Computed values

[HISS] wurtzite cadmium selenide: calculated band gap = 1.93 eV [experiment: band gap 1.7 eV (hexagonal)]
[r²SCAN] Ce2Ni2In (P4/mbm): ΔH_f = -0.45 eV per atom
[LDA] Cd3HgSe3Te (P3m1): atomic volume = 28.9 A^3/atom
[r²SCAN] Ca4RhAg (C2/c), (11-1) slab, outermost layer Ca, subsurface Ca: displacement of surface calcium atoms away from the middle of the slab = -0.12 Å